First-principles data

YMn2O4 [No. 88] by PBE+U (remark: not the ground state) => total spin moment 7.0 μB per formula unit
W2VSnS8 [No. 44] by rev-vdW-DF2 (remark: another spin order may be lower) => total spin moment 1.05 μB per formula unit